Simulation summary

* hexagonal Ba2Au2AsP (P-6m2): r2SCAN+rVV10 ρλ product along the least favorable axis 723 ×10⁻¹⁶ Ω m²
* tetragonal Ni6PdPt2 (P4_2/mnm): r²SCAN Fermi-level density of states g(EF) in the presence of SOC 1.01 per eV per atom
* orthorhombic Mg4In3Bi4 (Immm): r2SCAN+rVV10 In 5s orbital occupancy per atom 1.7, normalized first moment of the occupied In 5s projected density of states about EF -4.77 eV, In 5p orbital occupancy per atom 1.8, Bi 6s orbital occupancy per atom 1.8, normalized first moment of the occupied Bi 6s projected density of states about EF -11.32 eV, Bi 6p orbital occupancy per atom 4.0
* tetragonal Zn2Ga (I4/mmm): r²SCAN EFG tensor eigenvalue Vzz for Zn -6.60 ×10²¹ V/m², quadrupole asymmetry parameter for zinc 0.00, magnitude of CQ(Zn) 19.5 MHz, frequency of the uppermost Zn NQR line 5.84 MHz, EFG tensor eigenvalue Vzz for Ga -10.7 ×10²¹ V/m², quadrupole asymmetry parameter for gallium 0.00
* Cmcm Hf3AlN(001) on top of Pmc2_1 AlGaN2(100) [wurtzite (11-20)]: r2SCAN+rVV10 shortest nearest-neighbour distance across the interface 2.11 Å, interface dipole barrier -0.311 eV
* orthorhombic Na2UTeO7 (Ama2), conduction electrons: HSE06 with spin–orbit coupling (remark: The electrons are so heavy that they may hop rather than move in bands, which the calculation assumes) peak τ-scaled power factor σS²/τ at 300 K 3.8 ×10¹⁰ W/(m K² s), peak τ-scaled power factor σS²/τ at 600 K 3.1 ×10¹⁰ W/(m K² s), peak τ-scaled power factor σS²/τ at 900 K 2.7 ×10¹⁰ W/(m K² s)
* monoclinic Ag6Al7O12 (C2/m): r²SCAN magnetic moment 0.00 μB/atom
* AgMg2GaTe4 (I-42m): r2SCAN+rVV10 shifted to the HSE06 gap static refractive index n(0) 2.58, high-frequency dielectric constant ε∞ 6.65, refractive index at a wavelength of 589 nm 2.92, zero-frequency electronic birefringence Δn(0) 0.039, Δn at 589 nm 0.046, photon energy at which the direct absorption coefficient reaches 1 μm⁻¹ 2.27 eV
* BiSiTe3 (R-3): r2SCAN+rVV10 and r2SCAN effective LO phonon energy ħω_LO 15 meV
* tetragonal Ba2LaZn2TaO8 (P4/mmm), hole carriers: r2SCAN with spin–orbit coupling (remark: The undoped crystal's own electrons and holes change the coefficient by 10 μV/K or more up to 10¹⁸ per cm³ at 300 K, up to 10¹⁹ at 600 K and up to 10²⁰ at 900 K, and the second set's often at heavier doping and lower temperature too. Those values, of which some even have their sign reversed, hang on the gap, and on giving electrons and holes the same relaxation time. r2SCAN usually makes a gap too narrow. HSE06 gives these bands a gap of 1.27 eV) peak τ-scaled power factor σS²/τ at 300 K 7.6 ×10¹⁰ W/(m K² s), peak τ-scaled power factor σS²/τ at 600 K 18 ×10¹⁰ W/(m K² s), peak τ-scaled power factor σS²/τ at 900 K 27 ×10¹⁰ W/(m K² s)
* tetragonal Cd3MgTe4 (P-4m2): GGA-PBEsol elastic constant C33 50.19 GPa, elastic constant C44 18.65 GPa, Poisson's ratio νH in the Hill approximation 0.350, polycrystalline P-wave velocity 3.306 km s⁻¹, shear sound speed (polycrystalline) 1.589 km s⁻¹, elastic Debye temperature θD 164.2 K
* C13H13FN2OS (P-1): r2SCAN+rVV10 avg. Bader charge (C) 0.22 e, avg. Bader charge (H) 0.13 e, avg. Bader charge (O) -1.22 e, avg. Bader charge (N) -1.31 e, avg. Bader charge (S) -0.05 e, avg. Bader charge (F) -0.70 e
* rhombohedral Sr3PuO6 (R-3): r2SCAN+U magnetic polarization J 0.13 T
* orthorhombic GaSbO4 (Cmmm), at 300 kelvin: r²SCAN phonon frequency below which 50% of the heat is carried for a grain size of 100 nm 146 1/cm, phonon frequency below which 90% of the heat is carried for a grain size of 100 nm 314 1/cm
* Pnma ZrPtGe(001) on top of P-6m2 WC(10-10): r2SCAN+rVV10 work of separation per unit area 3.54 J/m2, shortest nearest-neighbour distance across the interface 2.01 Å, junction contact potential -0.957 eV
* Cmcm ScSi(001) on Pm-3m RbHgF3(110), fit 2: r2SCAN+rVV10 shortest nearest-neighbour distance across the interface 1.80 Å, interface dipole barrier -1.52 eV